[r2SCAN+U] Sr2CoScO6 (C2/m): mean Bader basin volume V_Bader of Sr = 15.6 Å3, mean Bader basin volume V_Bader of Co = 6.3 Å3, mean Bader basin volume V_Bader of Sc = 7.9 Å3, mean Bader basin volume V_Bader of O = 12.3 Å3
[r2SCAN meta-GGA] Rh3PdGe4 (Pm): mean Bader basin volume V_Bader of Rh = 16.6 Å3, mean Bader basin volume V_Bader of Pd = 16.8 Å3, mean Bader basin volume V_Bader of Ge = 14.0 Å3
[r2SCAN+rVV10] BeSnF4 (P21/m): mean Bader basin volume V_Bader of Be = 1.3 Å3, mean Bader basin volume V_Bader of Sn = 21.9 Å3, mean Bader basin volume V_Bader of F = 14.9 Å3
[r2SCAN+U+rVV10] Na2CuPdBr6 (P21/c): mean Bader basin volume V_Bader of Na = 9.7 Å3, mean Bader basin volume V_Bader of Cu = 12.6 Å3, mean Bader basin volume V_Bader of Pd = 15.9 Å3, mean Bader basin volume V_Bader of Br = 32.2 Å3
[r2SCAN meta-GGA] CaPd6Au2 (P42/mnm): mean Bader basin volume V_Bader of Ca = 11.1 Å3, mean Bader basin volume V_Bader of Pd = 16.4 Å3, mean Bader basin volume V_Bader of Au = 19.1 Å3
[r2SCAN meta-GGA] Ta2IrB2 (Immm): mean Bader basin volume V_Bader of Ta = 12.4 Å3, mean Bader basin volume V_Bader of Ir = 17.4 Å3, mean Bader basin volume V_Bader of B = 8.8 Å3
[r2SCAN+U] olivine-type cobalt(III) phosphate: mean Bader basin volume V_Bader of Co = 8.0 Å3, mean Bader basin volume V_Bader of P = 2.8 Å3, mean Bader basin volume V_Bader of O = 14.1 Å3
[r2SCAN+rVV10] PuBr3F (P1): mean Bader basin volume V_Bader of Pu = 19.1 Å3, mean Bader basin volume V_Bader of Br = 37.7 Å3, mean Bader basin volume V_Bader of F = 17.3 Å3
[r2SCAN meta-GGA] Ca2MgTeO6 (P21/c): mean Bader basin volume V_Bader of Ca = 11.5 Å3, mean Bader basin volume V_Bader of Mg = 4.6 Å3, mean Bader basin volume V_Bader of Te = 8.2 Å3, mean Bader basin volume V_Bader of O = 13.5 Å3
[r2SCAN meta-GGA] NaCdZr2F11 (C2/m): mean Bader basin volume V_Bader of Na = 8.8 Å3, mean Bader basin volume V_Bader of Cd = 14.3 Å3, mean Bader basin volume V_Bader of Zr = 9.5 Å3, mean Bader basin volume V_Bader of F = 16.3 Å3
[r2SCAN+rVV10] Au3Sn2Bi3 (Cmcm): mean Bader basin volume V_Bader of Au = 24.8 Å3, mean Bader basin volume V_Bader of Sn = 22.1 Å3, mean Bader basin volume V_Bader of Bi = 27.1 Å3
[r2SCAN meta-GGA] SrAcPd2 (Amm2): mean Bader basin volume V_Bader of Sr = 20.1 Å3, mean Bader basin volume V_Bader of Ac = 28.4 Å3, mean Bader basin volume V_Bader of Pd = 31.2 Å3